When tantalum molybdenum nitride (TaMoN2) in Pmma is calculated with HSEsol+SOC, the calculated bandgap energy is 0.00 eV.
When Ba2Ag2S2Se in C2/m is calculated with vdW-DF3-opt2, the formation energy from the elements is -1.30 eV per atom.
When rubidium potassium rhenium oxide (Rb3K2ReO6) in C2/m is calculated with r²SCAN, the m*h (∥ [101]) is 4.9 m0, the m*h (∥ [10−1]) is 12 m0 and the effective hole mass parallel to b is 39 m0.
We ran r²SCAN on the (001) surface of TiCoP in Pnma (ending in Co over P) and found that its work function is 4.19 eV.
We ran r²SCAN on Ca8Zn2P in C2/m and found that its formation energy from the elements is -0.34 eV per atom.
When hydrogen in an interstitial position (H_i) in Ge(SeO3)2 in P2_1/c is calculated with HSE06, the (+/0) defect level above the top of the valence band is 3.25 eV, the (+/0) defect level below the bottom of the conduction band is 2.57 eV, the (0/-) defect level above the top of the valence band is 4.24 eV and the (0/-) defect level below the bottom of the conduction band is 1.59 eV.
When manganese tantalum selenide (MnTa2Se4) in C2/m is calculated with BEEF-vdW, the net spin moment is 0.66 μ_B/atom.
When C8H10CdClN5O2S2 in P21 is calculated with HSE06, the calculated bandgap energy is 3.27 eV.
When Zr3Fe2Cu intermetallic in P4/mmm is calculated with HSE06, the density of states N(E) averaged over approximately EF ± 0.2 eV is 0.425 states/eV per atom.
When ScGeF7 in P2_1/m is calculated with r²SCAN, the absolute value of the nuclear quadrupole coupling constant of germanium is 31.1 MHz and the highest NQR transition frequency for Ge is 5.18 MHz.
When cesium lead zinc telluride (Cs2PbZn2Te4) in C2/m is calculated with r2SCAN+rVV10, the cesium 5p occupation number per atom is 6.0, the centroid of the occupied Cs 5p PDOS (E_VBM = 0) is -8.86 eV, the lead 6s occupation number per atom is 2.0, the centroid of the occupied Pb 6s PDOS (E_VBM = 0) is -7.23 eV, the lead 6p occupation number per atom is 1.8 and the zinc 3d occupation number per atom is 10.
We ran r2SCAN+rVV10 on Ag2AuPSe4 in I-4 and found that its hull distance is 106 meV per atom, its E_coh is 3.10 eV per atom, its mass density is 6.44 g/cm³ and its E_form (SOC) is -0.032 eV per atom.